Calculated properties

formula & symmetry & functional & remark & result \\
\hline
NdIrSi$_3$ & I4mm, no. 107 & r²SCAN & - & cell volume V 177.0 Å³; number of atoms in the cell 10; volume per atom 17.70 Å³ \\
ZrTiO$_4$ (zirconium titanate) & Pmn2$_1$, no. 31 & MACE-MPA-0 (machine-learned potential) & - & volume of the conventional unit cell 234.6 Å³; number of atoms in the cell 12; volume per atom 19.55 Å³ \\
Cu$_3$Cr(PO$_4$)$_4$ & Pm, no. 6 & r²SCAN+U & - & unit-cell volume 284.4 Å³; number of formula units Z 1 \\
Cu$_2$ZnPbS$_2$Se$_2$ & P1, no. 1 & PET-OMat-S (machine-learned potential) & - & unit-cell volume 182.5 Å³; number of formula units Z 1 \\
KAg$_3$ZrSeS$_3$ & R3m, no. 160 & MS-PBEl & - & volume of the conventional unit cell (hexagonal axes, 27 atoms) 759.8 Å³ \\
Mg$_2$CeSi$_2$ & P4/mmm, no. 123 & r²SCAN & doubtful & unit cell volume 104.3 Å³; number of atoms in the cell 5; volume per atom 20.87 Å³ \\
TaP (tantalum phosphide) & I4$_1$md, no. 109 & SCAN+rVV10 & - & unit cell volume (Z = 4) 123.7 Å³ \\
KLiMnO$_2$ & C2/m, no. 12 & PBE+U & - & unit-cell volume (20 atoms) 282.2 Å³ \\
Zn$_5$SeTe$_4$ & Cm, no. 8 & r²SCAN & - & unit cell volume 546.3 Å³; number of formula units Z 2 \\
zinc-blende gallium arsenide & F$\bar{4}$3m, no. 216 & r²SCAN+rVV10 & - & cell volume (8 atoms) 180.0 Å³ \\
FeMnPtNi & Pmmm, no. 47 & GGA-PBEsol & - & unit-cell volume (Z = 1) 49.02 Å³; volume per atom 12.25 Å³ \\
SnGeC & P3m1, no. 156 & GGA-PBEsol & - & cell volume V (Z = 4) 226.2 Å³ \\
KGaGeSeS$_3$ & P1, no. 1 & SevenNet-l3i5 (machine-learned potential) & - & volume of the conventional unit cell (7 atoms) 203.5 Å³ \\
PdInBi & P6$_3$mc, no. 186 & r²SCAN+rVV10 & - & cell volume (Z = 2) 143.9 Å³; volume per atom 23.98 Å³ \\
rock-salt yttrium arsenide & Fm$\bar{3}$m, no. 225 & PET-MAD-S 1.6 (machine-learned potential) & - & cell volume (8 atoms) 197.2 Å³ \\
Sr$_2$Fe$_3$PoO$_6$ & Fmm2, no. 42 & r²SCAN & - & unit cell volume (Z = 8) 1884 Å³ \\
Al$_5$Sb$_2$As$_3$ & I$\bar{4}$m2, no. 119 & r²SCAN & - & volume of the conventional unit cell 507.4 Å³; number of formula units Z 2 \\
Be$_3$CdSeTe$_3$ & R3m, no. 160 & r²SCAN+rVV10 & - & unit-cell volume (hexagonal axes, 24 atoms) 570.2 Å³; volume per atom 23.76 Å³ \\
SnSi$_2$O$_6$ & C2, no. 5 & GGA-PBE & - & unit cell volume 267.9 Å³; number of formula units Z 2 \\
PbBr$_2$ (lead bromide) & Fm$\bar{3}$m, no. 225 & DFT-LDA & - & unit cell volume 369.0 Å³; number of formula units Z 4 \\
Al$_2$PSb & I$\bar{4}$2d, no. 122 & PET-OMAD-S+D3(BJ) (machine-learned potential) & - & unit cell volume (16 atoms) 377.5 Å³ \\
triclinic strontium magnesium molybdate & - & HSE & - & cell volume 122.7 Å³; number of formula units Z 1; volume per atom 12.27 Å³ \\
LiHNb$_2$O$_6$ & R3, no. 146 & SevenNet-0 (machine-learned potential) & - & unit-cell volume (hexagonal axes) 303.6 Å³; number of formula units Z 3 \\
Si$_7$C & P$\bar{4}$m2, no. 115 & optB88-vdW & - & volume of the unit cell 144.5 Å³; number of atoms in the cell 8 \\